Simulation summary

- AgCuAl<sub>2</sub>S<sub>4</sub> in I-42m, No. 121, p-type conduction: HSE06 + spin-orbit coupling highest power factor over relaxation time (with a coefficient of at least 100 microvolt per K, 300 K) 11 ×10¹⁰ W/(m K² s)
- Ca<sub>2</sub>BiScO<sub>6</sub> in P2<sub>1</sub>/c, No. 14, conduction electrons: r2SCAN + spin-orbit coupling highest power factor over relaxation time (with a coefficient of at least 100 microvolt per K, 300 K) 7.0 ×10¹⁰ W/(m K² s)
- Na<sub>3</sub>BS<sub>3</sub> in C2/c, No. 15, p-type conduction: r2SCAN + spin-orbit coupling highest power factor over relaxation time (300 K) 23 ×10¹⁰ W/(m K² s), highest power factor over relaxation time (600 K) 37 ×10¹⁰ W/(m K² s), highest power factor over relaxation time (900 K) 39 ×10¹⁰ W/(m K² s)
- Ag<sub>3</sub>Rh(PO<sub>4</sub>)<sub>2</sub> in C2/m, No. 12, p-type conduction: r2SCAN + spin-orbit coupling highest power factor over relaxation time (300 K) 10 ×10¹⁰ W/(m K² s), highest power factor over relaxation time (600 K) 22 ×10¹⁰ W/(m K² s), highest power factor over relaxation time (900 K) 26 ×10¹⁰ W/(m K² s)
- tetragonal BiOBr in P4/nmm, No. 129, p-type conduction: r2SCAN + spin-orbit coupling highest power factor over relaxation time (300 K) 28 ×10¹⁰ W/(m K² s), highest power factor over relaxation time (600 K) 55 ×10¹⁰ W/(m K² s), highest power factor over relaxation time (900 K) 71 ×10¹⁰ W/(m K² s)
- Li<sub>3</sub>DySb<sub>2</sub> in P-3m1, No. 164, conduction electrons: r2SCAN + spin-orbit coupling (remark: The undoped crystal's own electrons and holes change the coefficient by 10 μV/K or more up to 10²⁰ per cm³ at 300 K, up to 10²⁰ at 600 K and up to 10²⁰ at 900 K, and the second set's often at heavier doping and lower temperature too. Those values hang on the overlap, and on giving electrons and holes the same relaxation time. r2SCAN can close a real gap. In the DFT code and without spin-orbit coupling, HSE06 gives these bands a gap of 0.12 eV) highest power factor over relaxation time (with a coefficient of at least 100 microvolt per K, 600 K) 32 ×10¹⁰ W/(m K² s)
- LaBiS<sub>3</sub> in P2<sub>1</sub>/m, No. 11, conduction electrons: r2SCAN + spin-orbit coupling (remark: The undoped crystal's own electrons and holes change the coefficient by 10 μV/K or more up to 10¹⁸ per cm³ at 900 K, and the second set's often at heavier doping and lower temperature too. Those values hang on the gap, and on giving electrons and holes the same relaxation time. r2SCAN usually makes a gap too narrow. HSE06 gives these bands a gap of 1.32 eV) highest power factor over relaxation time (300 K) 4.7 ×10¹⁰ W/(m K² s), highest power factor over relaxation time (600 K) 12 ×10¹⁰ W/(m K² s), highest power factor over relaxation time (900 K) 17 ×10¹⁰ W/(m K² s)
- Ba4BiPO in I4mm, electrons: r2SCAN + spin-orbit coupling (remark: The undoped crystal's own electrons and holes change the coefficient by 10 μV/K or more up to 10¹⁸ per cm³ at 600 K and up to 10¹⁹ at 900 K, and the second set's often at heavier doping and lower temperature too. Those values hang on the gap, and on giving electrons and holes the same relaxation time. r2SCAN usually makes a gap too narrow. HSE06 gives these bands a gap of 0.69 eV) highest power factor over relaxation time (with a coefficient of at least 100 microvolt per K, 300 K) 2.6 ×10¹⁰ W/(m K² s), highest power factor over relaxation time (with a coefficient of at least 100 microvolt per K, 600 K) 6.8 ×10¹⁰ W/(m K² s), highest power factor over relaxation time (with a coefficient of at least 100 microvolt per K, 900 K) 16 ×10¹⁰ W/(m K² s)
- SrCaGeS<sub>4</sub> in P2<sub>1</sub>/m, No. 11, conduction electrons: HSE06 + spin-orbit coupling highest power factor over relaxation time (300 K) 10 ×10¹⁰ W/(m K² s), highest power factor over relaxation time (600 K) 25 ×10¹⁰ W/(m K² s), highest power factor over relaxation time (900 K) 38 ×10¹⁰ W/(m K² s)
- Y<sub>2</sub>TeS<sub>2</sub> in Immm, No. 71, conduction electrons: r2SCAN + spin-orbit coupling highest power factor over relaxation time (with a coefficient of at least 100 microvolt per K, 300 K) 13 ×10¹⁰ W/(m K² s)
- TmBi<sub>2</sub>O<sub>4</sub>Cl in P4/mmm, No. 123, p-type conduction: r2SCAN + spin-orbit coupling highest power factor over relaxation time (300 K) 13 ×10¹⁰ W/(m K² s), highest power factor over relaxation time (600 K) 37 ×10¹⁰ W/(m K² s), highest power factor over relaxation time (900 K) 54 ×10¹⁰ W/(m K² s)
- CaGa<sub>2</sub>Se<sub>2</sub>S<sub>2</sub> in Cccm, No. 66, conduction electrons: r2SCAN + spin-orbit coupling highest power factor over relaxation time (300 K) 7.9 ×10¹⁰ W/(m K² s), highest power factor over relaxation time (600 K) 21 ×10¹⁰ W/(m K² s), highest power factor over relaxation time (900 K) 32 ×10¹⁰ W/(m K² s)
- CdMoTeO<sub>6</sub> in P-42<sub>1</sub>m, No. 113, p-type conduction: r2SCAN + spin-orbit coupling highest power factor over relaxation time (300 K) 22 ×10¹⁰ W/(m K² s), highest power factor over relaxation time (600 K) 24 ×10¹⁰ W/(m K² s), highest power factor over relaxation time (900 K) 22 ×10¹⁰ W/(m K² s)
- Ba<sub>2</sub>MgB<sub>6</sub>O<sub>12</sub> in R-3, No. 148, conduction electrons: HSE06 + spin-orbit coupling highest power factor over relaxation time (300 K) 5.2 ×10¹⁰ W/(m K² s), highest power factor over relaxation time (600 K) 12 ×10¹⁰ W/(m K² s), highest power factor over relaxation time (900 K) 19 ×10¹⁰ W/(m K² s)
- SrHg<sub>2</sub>Sn<sub>2</sub> in C2/m, No. 12, conduction electrons: r2SCAN + spin-orbit coupling (remark: The undoped crystal's own electrons and holes change the coefficient by 10 μV/K or more up to 10²¹ per cm³ at 300 K, up to 10²¹ at 600 K and up to 10²¹ at 900 K, and the second set's often at heavier doping and lower temperature too. Those values hang on the overlap, and on giving electrons and holes the same relaxation time. r2SCAN can close a real gap) highest power factor over relaxation time (300 K) 0.16 ×10¹⁰ W/(m K² s), highest power factor over relaxation time (600 K) 0.93 ×10¹⁰ W/(m K² s), highest power factor over relaxation time (900 K) 2.1 ×10¹⁰ W/(m K² s)
- Cu<sub>2</sub>GaBSe<sub>4</sub> in I-4, No. 82, conduction electrons: r2SCAN + spin-orbit coupling highest power factor over relaxation time (with a coefficient of at least 100 microvolt per K, 300 K) 1.5 ×10¹⁰ W/(m K² s), highest power factor over relaxation time (with a coefficient of at least 100 microvolt per K, 600 K) 13 ×10¹⁰ W/(m K² s), highest power factor over relaxation time (with a coefficient of at least 100 microvolt per K, 900 K) 30 ×10¹⁰ W/(m K² s)
- CaBi2F12 in P-1, holes: r2SCAN + spin-orbit coupling (remark: The holes are so heavy that they may hop rather than move in bands, which the calculation assumes) highest power factor over relaxation time (300 K) 5.0 ×10¹⁰ W/(m K² s)
- Sr<sub>2</sub>LaNbO<sub>6</sub> in P2<sub>1</sub>/c, No. 14, p-type conduction: HSE06 + spin-orbit coupling (remark: The holes are so heavy that they may hop rather than move in bands, which the calculation assumes) highest power factor over relaxation time (300 K) 15 ×10¹⁰ W/(m K² s), highest power factor over relaxation time (600 K) 18 ×10¹⁰ W/(m K² s)
- thiogallate-type CdAl<sub>2</sub>S<sub>4</sub>, p-type conduction: r2SCAN + spin-orbit coupling highest power factor over relaxation time (300 K) 29 ×10¹⁰ W/(m K² s), highest power factor over relaxation time (600 K) 34 ×10¹⁰ W/(m K² s), highest power factor over relaxation time (900 K) 36 ×10¹⁰ W/(m K² s)
- MoTe<sub>2</sub> in P-6m2, No. 187, p-type conduction: r2SCAN + spin-orbit coupling (remark: The undoped crystal's own electrons and holes change the coefficient by 10 μV/K or more up to 10¹⁹ per cm³ at 900 K, and the second set's often at heavier doping and lower temperature too. Those values hang on the gap, and on giving electrons and holes the same relaxation time. r2SCAN usually makes a gap too narrow. HSE06 gives these bands a gap of 1.17 eV) highest power factor over relaxation time (300 K) 9.4 ×10¹⁰ W/(m K² s), highest power factor over relaxation time (600 K) 27 ×10¹⁰ W/(m K² s), highest power factor over relaxation time (900 K) 46 ×10¹⁰ W/(m K² s)
- β-SrAl<sub>2</sub>O<sub>4</sub> in P6<sub>3</sub>, No. 173, conduction electrons: r2SCAN + spin-orbit coupling highest power factor over relaxation time (300 K) 2.7 ×10¹⁰ W/(m K² s), highest power factor over relaxation time (600 K) 7.5 ×10¹⁰ W/(m K² s), highest power factor over relaxation time (900 K) 14 ×10¹⁰ W/(m K² s)
- Ba<sub>2</sub>SrO<sub>3</sub> in P-3m1, No. 164, conduction electrons: HSE06 + spin-orbit coupling highest power factor over relaxation time (300 K) 11 ×10¹⁰ W/(m K² s), highest power factor over relaxation time (600 K) 30 ×10¹⁰ W/(m K² s), highest power factor over relaxation time (900 K) 52 ×10¹⁰ W/(m K² s)
- RbSn<sub>2</sub>Br<sub>5</sub> in I4/mcm, No. 140, conduction electrons: HSE06 + spin-orbit coupling highest power factor over relaxation time (300 K) 7.3 ×10¹⁰ W/(m K² s), highest power factor over relaxation time (600 K) 20 ×10¹⁰ W/(m K² s), highest power factor over relaxation time (900 K) 34 ×10¹⁰ W/(m K² s)
- SrTiO<sub>3</sub> in Imma, No. 74, p-type conduction: HSE06 + spin-orbit coupling highest power factor over relaxation time (300 K) 36 ×10¹⁰ W/(m K² s), highest power factor over relaxation time (600 K) 70 ×10¹⁰ W/(m K² s), highest power factor over relaxation time (900 K) 92 ×10¹⁰ W/(m K² s)
- KSr(CO<sub>3</sub>)F in P-6m2, No. 187, conduction electrons: r2SCAN + spin-orbit coupling highest power factor over relaxation time (300 K) 3.3 ×10¹⁰ W/(m K² s), highest power factor over relaxation time (600 K) 9.2 ×10¹⁰ W/(m K² s), highest power factor over relaxation time (900 K) 17 ×10¹⁰ W/(m K² s)
- Ag<sub>2</sub>BeSnS<sub>4</sub> in I-4, No. 82, conduction electrons: r2SCAN + spin-orbit coupling highest power factor over relaxation time (with a coefficient of at least 100 microvolt per K, 600 K) 4.9 ×10¹⁰ W/(m K² s), highest power factor over relaxation time (with a coefficient of at least 100 microvolt per K, 900 K) 10 ×10¹⁰ W/(m K² s)
- Sr<sub>2</sub>MgBiSb in Cmc2<sub>1</sub>, No. 36, conduction electrons: HSE06 + spin-orbit coupling highest power factor over relaxation time (300 K) 3.9 ×10¹⁰ W/(m K² s), highest power factor over relaxation time (600 K) 12 ×10¹⁰ W/(m K² s), highest power factor over relaxation time (900 K) 22 ×10¹⁰ W/(m K² s)
- 2H-AgGaO<sub>2</sub>, conduction electrons: HSE06 + spin-orbit coupling highest power factor over relaxation time (300 K) 2.7 ×10¹⁰ W/(m K² s), highest power factor over relaxation time (600 K) 7.6 ×10¹⁰ W/(m K² s), highest power factor over relaxation time (900 K) 13 ×10¹⁰ W/(m K² s)
- MgGa<sub>2</sub>SnN<sub>4</sub> in I-42m, No. 121, conduction electrons: r2SCAN + spin-orbit coupling highest power factor over relaxation time (300 K) 1.6 ×10¹⁰ W/(m K² s), highest power factor over relaxation time (600 K) 4.4 ×10¹⁰ W/(m K² s), highest power factor over relaxation time (900 K) 7.9 ×10¹⁰ W/(m K² s)
- NaHoSe<sub>2</sub> in R-3m, No. 166, conduction electrons: DFT-HSE06 highest power factor over relaxation time (300 K) 12 ×10¹⁰ W/(m K² s), highest power factor over relaxation time (600 K) 33 ×10¹⁰ W/(m K² s), highest power factor over relaxation time (900 K) 61 ×10¹⁰ W/(m K² s)
- TiRhBi in F-43m, electrons: r2SCAN + spin-orbit coupling (remark: The undoped crystal's own electrons and holes change the coefficient by 10 μV/K or more up to 10¹⁸ per cm³ at 600 K and up to 10¹⁹ at 900 K, and the second set's often at heavier doping and lower temperature too. Those values, of which some even have their sign reversed, hang on the gap, and on giving electrons and holes the same relaxation time) highest power factor over relaxation time (300 K) 32 ×10¹⁰ W/(m K² s), highest power factor over relaxation time (600 K) 60 ×10¹⁰ W/(m K² s), highest power factor over relaxation time (900 K) 73 ×10¹⁰ W/(m K² s)
- La<sub>3</sub>BiO<sub>4</sub>Se<sub>3</sub> in Amm2, No. 38, p-type conduction: r2SCAN + spin-orbit coupling highest power factor over relaxation time (300 K) 26 ×10¹⁰ W/(m K² s), highest power factor over relaxation time (600 K) 58 ×10¹⁰ W/(m K² s), highest power factor over relaxation time (900 K) 77 ×10¹⁰ W/(m K² s)